DFT results

We ran r²SCAN+rVV10 on In4As3Te in I-42m and found that its volume of the unit cell is 496.0 Å³ and its number of atoms in the cell is 16. When BaPtO3 in P63mc is calculated with r²SCAN, the volume of the unit cell (10 atoms) is 156.9 Å³. When Na4Sc3AsS8 in R-3m is calculated with r²SCAN, the volume of the unit cell (hexagonal axes, Z = 3) is 965.3 Å³. We ran HSE06+D3 on ordered MoS1.5Te0.5 in P2/m and found that its volume of the unit cell is 232.9 Å³ and its number of atoms in the cell is 12. We ran r²SCAN+rVV10 on Cd2(BF4)As in P212121 and found that its volume of the unit cell is 585.9 Å³ and its number of atoms in the cell is 32. We ran r²SCAN on SiCl4 in Pbcn and found that its volume of the unit cell is 620.2 Å³ and its number of formula units Z is 4. We ran r²SCAN on Sr2Pb3O8 in C2/m and found that its volume of the unit cell (26 atoms) is 429.1 Å³. When Sb3Al2P3As2 in Imm2 is calculated with r²SCAN, the volume of the unit cell is 521.9 Å³, the number of formula units Z is 2 and the volume per atom is 26.09 Å³. We ran r²SCAN on Ca2ZnGeO5 in Pnma and found that its volume of the unit cell is 429.1 Å³, its number of atoms in the cell is 36 and its volume per atom is 11.92 Å³. When CoPd in R-3m is calculated with EAM (force field), the volume of the unit cell (hexagonal axes, Z = 6) is 158.2 Å³. We ran GGA-PBEsol on ordered Hf1.5Zr0.5Sn in P-4m2 and found that its volume of the unit cell is 130.9 Å³ and its number of atoms in the cell is 6. When TlSbTeO6 in P312 is calculated with DFT-LDA, the volume of the unit cell (Z = 1) is 142.6 Å³. We ran GGA-PBEsol on BaLuO2Cl in P4mm and found that its volume of the unit cell (Z = 1) is 108.5 Å³. We ran r²SCAN on Mg4Pt in Pbam and found that its volume of the unit cell (Z = 2) is 206.6 Å³ and its volume per atom is 20.66 Å³. When N2S4O4 in P1 is calculated with PBE+D3, the volume of the unit cell is 172.3 Å³ and the number of atoms in the cell is 10. We ran GGA-PBEsol on Be2ZnCd3Te6 in P1 and found that its volume of the unit cell is 341.7 Å³ and its number of formula units Z is 1. When L10 CoPt is calculated with EAM (force field), the volume of the unit cell is 25.76 Å³ and the number of atoms in the cell is 2. When SnWO5 in Pmm2 is calculated with PET-OMat-S (machine-learned potential) (remark: doubtful: it relaxed to a cell whose proportions differ from the given one's by over 8%), the volume of the unit cell is 182.7 Å³, the number of formula units Z is 2 and the volume per atom is 13.05 Å³. When Y3RuGa3Ge2 in P-62m is calculated with GGA-PBEsol, the volume of the unit cell is 172.6 Å³ and the number of atoms in the cell is 9. When Ti4Sb2Se3S8 in P3 is calculated with r²SCAN+rVV10, the volume of the unit cell is 411.1 Å³ and the number of formula units Z is 1. When Ti2HfC3 in I4/mmm is calculated with r²SCAN, the volume of the unit cell is 132.0 Å³, the number of atoms in the cell is 12 and the volume per atom is 11.00 Å³. We ran DFT-LDA on MnCu2Ga in P4/mmm (remark: not the ground state; doubtful: it relaxed to a cell whose proportions differ from the given one's by over 8%) and found that its volume of the unit cell is 46.94 Å³ and its number of atoms in the cell is 4. When Ba3Lu2W2O12 in P-4m2 is calculated with r²SCAN, the volume of the unit cell is 281.6 Å³, the number of atoms in the cell is 19 and the volume per atom is 14.82 Å³. When Zr4Co2In3Sn2 in P2/m is calculated with r²SCAN, the volume of the unit cell is 224.2 Å³ and the number of formula units Z is 1. We ran PET-MAD-S 1.6 (machine-learned potential) on SrPd2As2 in I4/mmm and found that its volume of the unit cell is 198.7 Å³, its number of atoms in the cell is 10 and its volume per atom is 19.87 Å³. We ran r²SCAN on NaPb8Sn18Te27 in Fm-3m and found that its volume of the unit cell is 7119 Å³, its number of formula units Z is 4 and its volume per atom is 32.96 Å³. When Zr2Fe2Cu in C2/c is calculated with PET-OMat-S (machine-learned potential), the volume of the unit cell is 313.2 Å³, the number of formula units Z is 4 and the volume per atom is 15.66 Å³. When B2 PdAl is calculated with SevenNet-l3i5 (machine-learned potential), the volume of the unit cell is 29.11 Å³ and the number of atoms in the cell is 2. We ran r²SCAN on BaSrYTaO6 in R3 and found that its volume of the unit cell (hexagonal axes, 30 atoms) is 439.2 Å³. We ran PW91 on BaSrHfTiO6 in Pmm2 and found that its volume of the unit cell is 137.1 Å³, its number of formula units Z is 1 and its volume per atom is 13.71 Å³. When La4IrSi3 in Pmm2 is calculated with r²SCAN, the volume of the unit cell is 205.1 Å³ and the number of atoms in the cell is 8. When MoO(PO4) in P4/n is calculated with r²SCAN+U+rVV10, the volume of the unit cell (Z = 2) is 159.0 Å³.